DFT results

formula, symmetry, theory, lowest principal value of ρe-ph at 300 K from the r2SCAN functional [uOhm cm]
cubic perovskite BaNbO3, Pm-3m, r2SCAN, 9.95